1. Cs2CdSn3Se8 (P212121), Al_{Sn}, 4a site (0.23, 0.43, 0.98), most favorable growth conditions for the defect: r2SCAN+rVV10 with HSE06 band edges (remark: further charges may be stable) defect formation energy at mid-gap 0.50 eV